Simulation summary

When V4ZnInN2 (P-6m2) is calculated with SevenNet-0 (machine-learned potential), the cell volume per atom is 12.5 Å3/atom.
We ran r²SCAN on YIrIn (P-62m) and found that its cell volume per atom is 21.2 Å3/atom.
We ran r2SCAN+rVV10 on Be2B3N7 (P-62m) and found that its cell volume per atom is 8.9 Å3/atom.
When Ir3Pt (P4/mmm) is calculated with SevenNet-0 (machine-learned potential), the cell volume per atom is 15.0 Å3/atom.
We ran r²SCAN on Na2Ba4Ru2O11 (Amm2) and found that its cell volume per atom is 15.3 Å3/atom.
When RbAgOsBr6 (C2) is calculated with r2SCAN+rVV10, the cell volume per atom is 33.5 Å3/atom.
We ran r²SCAN on TlBiSnO6 (P312) and found that its cell volume per atom is 13.5 Å3/atom.
When Os2B3 (P6_3/mmc) is calculated with r2SCAN+rVV10, the cell volume per atom is 9.5 Å3/atom.